Simulation summary

[PET-MAD-S 1.6 (machine-learned potential)] SnHgSr2 in I4/mmm: conventional cell volume (8 atoms) = 256.0 Å³
[DFT (r2SCAN)] ZnBi2O4 in I222: unit cell volume (Z = 4) = 457.5 Å³
[hybrid DFT (HSE06)] Mg5SrTe6 in C2/m: unit-cell volume = 669.7 Å³, number of atoms in the cell = 24, volume per atom = 27.91 Å³
[HSE03] Rb2V2BrCl5 in Amm2 (remark: not the ground state; doubtful: it relaxed to a cell whose proportions differ from the given one's by over 8%): cell volume = 567.1 Å³, number of formula units Z = 2, volume per atom = 28.35 Å³